First-principles data

Bi2Ge2Hg in I4_1/amd by r2SCAN+rVV10 → net moment per formula unit 0.00 μB
Mn4Ni3Pd in Im-3m by PBE → total spin moment 0.00 μB per formula unit
C4Hf4Zr in P-1 by r²SCAN → total magnetic moment 0.00 μB per formula unit
Fe5Ir4 in I4/mmm by PBEsol (remark: other calculations of this phase find no net moment) → net moment 8.02 μB/formula unit
MgSe3Zn2 in Cc by r2SCANh → total magnetic moment 0.00 μB/formula unit
FeNiSi in P6_3/mmc by r²SCAN (remark: other calculations of this phase find no net moment) → magnetic moment per formula unit 2.63 μB
Co3Fe2Pd3 in P-4m2 by LAK (remark: another spin order may be lower) → net moment 12.60 μB/formula unit
Li3Se4TiTl in Pnma by r2SCAN+rVV10 → magnetic moment 0.00 μB/formula unit
Ru2VZr in P4/mmm by PBEsol (remark: another spin order may be lower) → net magnetic moment 0.58 μB per formula unit
CeClN in P4/nmm by r²SCAN → total spin moment per formula unit 0.00 μB
Mn2Ni3Pt2 in Cmmm by PBEsol (remark: another spin order may be lower) → magnetic moment 2.88 μB/formula unit
InPt3Sn in R-3m by r²SCAN → magnetic moment per formula unit 0.00 μB
CrHfF6 in I4/mmm by HSE06 (remark: other calculations of this phase find no net moment) → total magnetic moment per formula unit 4.0 μB
NbS3-I in P-1 by r2SCAN+D4 → net moment 0.00 μB/formula unit
GeInTeZr in P4/nmm by r²SCAN → magnetic moment 0.00 μB/formula unit
Ca2CdPt in Fm-3m by r²SCAN → net moment per formula unit 0.00 μB